Calculated properties

[r2SCAN+U] La₂CuPtO₆ (space group P2₁/c, #14): on-site magnetic moment m_Cu = 0.68 Bohr magnetons, on-site magnetic moment m_Pt = 0.03 Bohr magnetons
[r²SCAN] CoRuRh₂ (space group P4/mmm, #123): on-site magnetic moment m_Co = 2.20 Bohr magnetons, on-site magnetic moment m_Ru = -0.19 Bohr magnetons, on-site magnetic moment m_Rh = 0.35 Bohr magnetons
[r²SCAN] CoPt3 (space group C2/m): on-site magnetic moment m_Co = 2.24 Bohr magnetons [expt.: CoPt3 (Cu3Au type, Pm-3m): ordered moment = 1.64 μB (for Co, atomically ordered)]
[r2SCAN+rVV10] K₂MnCr₂Te₆ (space group C2/m, #12): on-site magnetic moment m_Mn = 3.68 Bohr magnetons, on-site magnetic moment m_Cr = 3.16 Bohr magnetons
[r²SCAN] LaMn₄S₈ (space group R-3m, #166): on-site magnetic moment m_La = -0.03 Bohr magnetons
[r²SCAN] Mg4VRh5 (space group P4/mmm): on-site magnetic moment m_V = 0.52 Bohr magnetons
[r²SCAN] NbNiIrAl (space group I-4m2): on-site magnetic moment m_Nb = 0.19 Bohr magnetons, on-site magnetic moment m_Ni = 0.67 Bohr magnetons, on-site magnetic moment m_Ir = 0.13 Bohr magnetons
[r²SCAN] HfFeCo₂B (space group P4/mmm, #123): on-site magnetic moment m_Hf = -0.19 Bohr magnetons, on-site magnetic moment m_Fe = 1.09 Bohr magnetons, on-site magnetic moment m_Co = 0.43 Bohr magnetons, on-site magnetic moment m_B = -0.06 Bohr magnetons
[r²SCAN] GdRuGe (space group Pnma): on-site magnetic moment m_Gd = 7.11 Bohr magnetons, on-site magnetic moment m_Ru = -0.06 Bohr magnetons
[r2SCAN+U] YPu₄O₁₀ (space group I4/m, #87): on-site magnetic moment m_Pu = 3.53 Bohr magnetons
[r²SCAN] Pd2PtAg (space group R-3m): on-site magnetic moment m_Pd = 0.23 Bohr magnetons, on-site magnetic moment m_Pt = 0.28 Bohr magnetons
[r²SCAN] Fe₃Ru (space group P4/mmm, #123): on-site magnetic moment m_Ru = 0.54 Bohr magnetons